Calculations on NiTh2B10 (space group No. 55) with r2SCAN meta-GGA yield a Th 6d electron count per atom (filled states) of 2.2, a normalized first moment of the occupied Th 6d projected density of states about EF of -4.56 eV, a Th 5f electron count per atom (filled states) of 0.7, a normalized first moment of the occupied Th 5f projected density of states about EF of -2.47 eV, a Ni 3d electron count per atom (filled states) of 8.6 and a normalized first moment of the occupied Ni 3d projected density of states about EF of -3.12 eV.
Calculations on Ga3IrY2 (space group No. 194) with r2SCAN meta-GGA yield an Y 4d electron count per atom (filled states) of 2.1, a normalized first moment of the occupied Y 4d projected density of states about EF of -2.73 eV, an Ir 5d electron count per atom (filled states) of 7.9, a normalized first moment of the occupied Ir 5d projected density of states about EF of -3.23 eV, a Ga 4s electron count per atom (filled states) of 1.0 and a normalized first moment of the occupied Ga 4s projected density of states about EF of -7.26 eV.
Calculations on CaTlRbF4 (space group No. 107) with r2SCAN meta-GGA yield a Rb 4p electron count per atom (filled states) of 6.0, a DOS-weighted average of E − E_VBM over occupied Rb 4p states of -8.10 eV, a Tl 6s electron count per atom (filled states) of 1.9, a DOS-weighted average of E − E_VBM over occupied Tl 6s states of -2.26 eV, a Tl 6p electron count per atom (filled states) of 0.4 and a DOS-weighted average of E − E_VBM over occupied Tl 6p states of -2.10 eV.
With r2SCAN meta-GGA, we obtain for SnNbNi2 (space group No. 194) a Ni 3d electron count per atom (filled states) of 8.9, a normalized first moment of the occupied Ni 3d projected density of states about EF of -2.26 eV, a Nb 4d electron count per atom (filled states) of 4.3, a normalized first moment of the occupied Nb 4d projected density of states about EF of -2.68 eV, a Sn 5s electron count per atom (filled states) of 1.3 and a normalized first moment of the occupied Sn 5s projected density of states about EF of -8.76 eV.
With r²SCAN+rVV10, we obtain for C12H11IO (space group P-1) an I 5p electron count per atom (filled states) of 4.9 and a DOS-weighted average of E − E_VBM over occupied I 5p states of -1.45 eV.
With r2SCAN meta-GGA, we obtain for FeWTa2 (space group No. 123) a Ta 5d electron count per atom (filled states) of 4.0, a normalized first moment of the occupied Ta 5d projected density of states about EF of -2.51 eV, a W 5d electron count per atom (filled states) of 5.1, a normalized first moment of the occupied W 5d projected density of states about EF of -2.34 eV, a Fe 3d electron count per atom (filled states) of 6.8 and a normalized first moment of the occupied Fe 3d projected density of states about EF of -2.14 eV.
Calculations on MnSbF4 (space group No. 141) with r²SCAN+U yield a F 2p electron count per atom (filled states) of 5.7 and a DOS-weighted average of E − E_VBM over occupied F 2p states of -5.97 eV.
With r²SCAN+rVV10, we obtain for K2MgCl4 (space group I4/mmm) a K 3p electron count per atom (filled states) of 6.0, a DOS-weighted average of E − E_VBM over occupied K 3p states of -11.37 eV, a Cl 3p electron count per atom (filled states) of 5.8 and a DOS-weighted average of E − E_VBM over occupied Cl 3p states of -1.20 eV.
Calculations on In15Co2Eu3 (space group No. 127) with r2SCAN meta-GGA yield a Eu 5d electron count per atom (filled states) of 1.8, a normalized first moment of the occupied Eu 5d projected density of states about EF of -2.67 eV, a Eu 4f electron count per atom (filled states) of 6.9, a normalized first moment of the occupied Eu 4f projected density of states about EF of -0.55 eV, a Co 3d electron count per atom (filled states) of 8.0 and a normalized first moment of the occupied Co 3d projected density of states about EF of -1.47 eV.
With r2SCAN meta-GGA, we obtain for PdCaAs (space group No. 109) a Pd 4d electron count per atom (filled states) of 9.4, a normalized first moment of the occupied Pd 4d projected density of states about EF of -3.25 eV, an As 4s electron count per atom (filled states) of 1.7, a normalized first moment of the occupied As 4s projected density of states about EF of -11.19 eV, an As 4p electron count per atom (filled states) of 4.2 and a normalized first moment of the occupied As 4p projected density of states about EF of -2.95 eV.
Calculations on Ni3As2Se2 (space group No. 12) with r2SCAN meta-GGA yield a Se 4p electron count per atom (filled states) of 4.4 and a normalized first moment of the occupied Se 4p projected density of states about EF of -4.30 eV.
With r2SCAN meta-GGA, we obtain for Ni9Nb2Mg (space group No. 123) a Nb 4d electron count per atom (filled states) of 4.4, a normalized first moment of the occupied Nb 4d projected density of states about EF of -4.02 eV, a Ni 3d electron count per atom (filled states) of 8.9 and a normalized first moment of the occupied Ni 3d projected density of states about EF of -2.59 eV.